Computed values

formula  space group  method  result  expt.
ErK₂SbTe₄  P2/m  r²SCAN+rVV10 shifted to the HSE06 gap  n(589 nm) nearly ⊥ ab 3.16; refractive index n at 3° from [100] (λ = 589 nm) 4.28; index of refraction for b-polarized light (589 nm) 4.36  -
Ga₂GeTe  I4̄2d  r²SCAN+rVV10 shifted to the HSE06 gap  index of refraction at 589 nm for light polarized perpendicular to the c-axis 4.59; refractive index for 589 nm light polarised parallel to the c-axis 4.68  -
C₇H₉CuMo₃N₅O₁₀  P2₁/m  r²SCAN+rVV10 shifted to the HSE06 gap  index of refraction for b-polarized light (589 nm) 1.95; refractive index n at 41° from [100] (λ = 589 nm) 2.04; refractive index n for 589 nm light polarised at 42° to the c axis 2.07  -
Ca₃Fe₃As₄O₁₆  P2₁/c  r²SCAN+U shifted to the HSE06 gap  refractive index n at 13° from [100] (λ = 589 nm) 1.79; index of refraction for b-polarized light (589 nm) 1.80; refractive index n for 589 nm light polarised at 13° to the c axis 1.81  -
TiMnSr₂O₆  P4/mmm  r²SCAN+U shifted to the HSE06 gap  index of refraction at 589 nm for light polarized perpendicular to the c-axis 2.75; refractive index for 589 nm light polarised parallel to the c-axis 2.50  -
lanthanum(III) bromide  Cmcm  r²SCAN+rVV10 shifted to the HSE06 gap  refractive index along the a axis at 589 nm 2.17; index of refraction for b-polarized light (589 nm) 2.06; refractive index for 589 nm light polarised parallel to the c-axis 2.13  LaBr3 (P63/m): refractive index 2.05 (Ce-doped)
RhHg₂AgF₈  P2/m  r²SCAN+rVV10 shifted to the HSE06 gap  refractive index n at 32° from [100] (λ = 589 nm) 1.85; index of refraction for b-polarized light (589 nm) 1.96; refractive index n for 589 nm light polarised at 43° to the c axis 2.01  -
C14H14N4S2  P21/c  r²SCAN+rVV10 shifted to the HSE06 gap  refractive index n at 42° from [100] (λ = 589 nm) 1.78; index of refraction for b-polarized light (589 nm) 1.88; refractive index n for 589 nm light polarised at 37° to the c axis 2.07  -
HgGdRbTe₃  Cmcm  r²SCAN+rVV10 shifted to the HSE06 gap  refractive index along the a axis at 589 nm 3.18; index of refraction for b-polarized light (589 nm) 2.97; refractive index for 589 nm light polarised parallel to the c-axis 3.34  -
Al₂AgTe₃Br  Cm  r²SCAN+rVV10 shifted to the HSE06 gap  refractive index n at 10° from [100] (λ = 589 nm) 2.60; refractive index n for 589 nm light polarised at 20° to the c axis 2.65; index of refraction for b-polarized light (589 nm) 2.71  -
khibinskite (ZrK₂Si₂O₇)  -  r²SCAN shifted to the HSE06 gap  n(589 nm) nearly ⊥ ab 1.67; index of refraction for b-polarized light (589 nm) 1.70; refractive index n at 4° from [100] (λ = 589 nm) 1.70  refractive index 1.665 (khibinskite, at 589 nm, least principal value)
SnPaCl₆  R3̄  r²SCAN+rVV10 shifted to the HSE06 gap  index of refraction at 589 nm for light polarized perpendicular to the c-axis 1.92; refractive index for 589 nm light polarised parallel to the c-axis 1.93  -
V₂ZrCaO₇  C2  r²SCAN+U shifted to the HSE06 gap  index of refraction for b-polarized light (589 nm) 2.07; refractive index n for 589 nm light polarised at 26° to the c axis 2.08; refractive index n at 16° from [100] (λ = 589 nm) 3.07  -
SrCsBr₂Cl  P4/mbm  r²SCAN+rVV10 shifted to the HSE06 gap  index of refraction at 589 nm for light polarized perpendicular to the c-axis 1.69; refractive index for 589 nm light polarised parallel to the c-axis 1.68  -
HfPbS₃  Pnma  r²SCAN shifted to the HSE06 gap  refractive index along the a axis at 589 nm 3.04; index of refraction for b-polarized light (589 nm) 3.14; refractive index for 589 nm light polarised parallel to the c-axis 2.97  -
SmB6O8[B(OH)3](OH)5  P-1  r²SCAN+rVV10 shifted to the HSE06 gap  589 nm refractive index along an indicatrix axis inclined at 32° to b 1.55; refractive index n for 589 nm light polarised at 24° to the c axis 1.59; refractive index n at 38° from [100] (λ = 589 nm) 1.60  -
V₄O₃F₉  P1  r²SCAN+U shifted to the HSE06 gap  589 nm refractive index along an indicatrix axis inclined at 46° to b 1.87; refractive index n at 38° from [100] (λ = 589 nm) 2.02; 589 nm refractive index along an indicatrix axis inclined at 45° to b 2.30  -
Cs2CaP2O6  R-3m  r²SCAN shifted to the HSE06 gap  index of refraction at 589 nm for light polarized perpendicular to the c-axis 1.74; refractive index for 589 nm light polarised parallel to the c-axis 1.73  -
NbKOBr₂Cl₂  C2  r²SCAN+rVV10 shifted to the HSE06 gap  index of refraction for b-polarized light (589 nm) 1.99; refractive index n at 29° from [100] (λ = 589 nm) 2.11; refractive index n for 589 nm light polarised at 46° to the c axis 2.28  -
Ru₂AuO₃F₆  Cm  r²SCAN shifted to the HSE06 gap  n(589 nm) nearly ⊥ ab 2.87; refractive index n at 7° from [100] (λ = 589 nm) 3.38; index of refraction for b-polarized light (589 nm) 3.85  -
C₁₀H₈O₆Pb  C2/c  r²SCAN+rVV10 shifted to the HSE06 gap  refractive index n for 589 nm light polarised at 20° to the c axis 1.76; index of refraction for b-polarized light (589 nm) 1.88; refractive index n at 30° from [100] (λ = 589 nm) 1.91  -
silver tricyanomethanide  Ima2  r²SCAN+rVV10 shifted to the HSE06 gap  refractive index along the a axis at 589 nm 2.10; index of refraction for b-polarized light (589 nm) 1.70; refractive index for 589 nm light polarised parallel to the c-axis 1.98  -
CuYSrS₃  Cmcm  r²SCAN shifted to the HSE06 gap  refractive index along the a axis at 589 nm 2.57; index of refraction for b-polarized light (589 nm) 2.48; refractive index for 589 nm light polarised parallel to the c-axis 2.56  -
KNaP3  Fmmm  r²SCAN shifted to the HSE06 gap  refractive index along the a axis at 589 nm 3.71; index of refraction for b-polarized light (589 nm) 2.80; refractive index for 589 nm light polarised parallel to the c-axis 4.03  -